DFT results

When Sr4PBiO [I4mm] is calculated with MACE-MPA-0+D3(BJ) (machine-learned potential), the unit cell volume (Z = 2) is 402.4 Å³.